First-principles data

Q: What does MACE-MPA-0 (machine-learned potential) give for LaScB₂S₆ (R-3)?
A: The volume of the unit cell (hexagonal axes, Z = 3) is 660.0 Å³.

Q: What does rigid-ion Morse (force field) give for Sn₆SiGeO₁₆ (Pmmm)?
A: The volume of the unit cell (24 atoms) is 268.3 Å³.

Task: estimate the r2SCAN-L result for monoclinic gallium(III) sulfide (Cc).
Answer: volume of the unit cell 439.6 Å³ and number of formula units Z 4

Q: What does PBEsol+U give for PbTiO₃ (lead titanate) (R3m)?
A: The volume of the unit cell (hexagonal axes, Z = 3) is 184.7 Å³ and the volume per atom is 12.32 Å³.

Q: What does DFT (r2SCAN) give for Zr₃N₂O₃ (Cmc2₁)?
A: The volume of the unit cell (Z = 4) is 460.5 Å³.

Task: estimate the DFT (PBEsol) result for Hf₂VCr₂N₅ (R3m) (remark: doubtful).
Answer: volume of the unit cell (hexagonal axes) 289.1 Å³ and number of atoms in the cell 30

Task: estimate the PET-OMat-S (machine-learned potential) result for RhNi₂Ag (P3m1).
Answer: volume of the unit cell (4 atoms) 54.00 Å³

Q: What does DFT (r2SCAN) give for CsAu₃Se₂ (P-3m1)?
A: The volume of the unit cell (Z = 1) is 189.1 Å³ and the volume per atom is 31.52 Å³.

Q: What does SevenNet-l3i5 (machine-learned potential) give for Ni₆Sn₂BiSb (Pmm2)?
A: The volume of the unit cell (Z = 1) is 162.9 Å³ and the volume per atom is 16.29 Å³.

Task: estimate the r2SCAN+rVV10 result for rock-salt lead telluride (Fm-3m).
Answer: volume of the unit cell (8 atoms) 273.4 Å³

Task: estimate the DFT (r2SCAN) result for C15 LaRh₂.
Answer: volume of the unit cell 447.6 Å³ and number of formula units Z 8

Q: What does rev-vdW-DF2 give for Ge₂Ga₂Te₅ (P-3m1)?
A: The volume of the unit cell is 244.0 Å³, the number of formula units Z is 1 and the volume per atom is 27.11 Å³.

Q: What does SevenNet-l3i5 (machine-learned potential) give for MgInSnAs (P4mm)?
A: The volume of the unit cell (4 atoms) is 105.1 Å³.

Q: What does DFT (r2SCAN) give for Zr₃RuZn₂ (P-3m1)?
A: The volume of the unit cell is 108.1 Å³ and the number of formula units Z is 1.

Task: estimate the SevenNet-0 (machine-learned potential) result for L10 NiFe (P4/mmm).
Answer: volume of the unit cell 22.60 Å³ and number of atoms in the cell 2

Q: What does r2SCANh give for SrTiN₂ (P4/nmm)?
A: The volume of the unit cell is 115.3 Å³ and the number of formula units Z is 2.